Computed values

Formula & Symmetry & Functional & Elastic compliance constant s$_{11}$ at T = 0 K [1/TPa] & Elastic compliance constant s$_{22}$ at T = 0 K [1/TPa] & Elastic compliance constant s$_{33}$ at T = 0 K [1/TPa] & Elastic compliance constant s$_{12}$ at T = 0 K [1/TPa] & Elastic compliance constant s$_{13}$ at T = 0 K [1/TPa] & Elastic compliance constant s$_{23}$ at T = 0 K [1/TPa] \\
\hline
orthorhombic Ag$_{2}$Ca & #74 & DFT-r2SCAN & 23.4 & 17.4 & 25.6 & -2.05 & -16.1 & -5.55 \\